lead cadmium selenide (Pb₃CdSe₄) (#166), temperature: 600, bands: hse06, doping: 19 | Boltzmann transport at a constant relaxation time (r²SCAN's bands fitted to HSE06's, with spin-orbit coupling) | CRTA Seebeck coefficient α at 600 K for 10¹⁹ cm⁻³ electron doping: -346 uV/K | electron conductivity effective mass at 600 K and a carrier concentration of 10¹⁹ cm⁻³: 0.26 mₑ | Nv*K* for 10¹⁹ electrons/cm³ at T = 600 K: 4.7 | maximum n-type power factor at 600 K (τ = 10 fs): 32.0 μW/(cm K²) | (S²σ)_max for electron doping along the highest-PF axis (CRTA, τ = 10 fs, T = 600 K): 35.8 μW/(cm K²) | best-to-worst-axis S²σ ratio at 600 K, at the electron concentration that maximises the best-axis S²σ: 1.7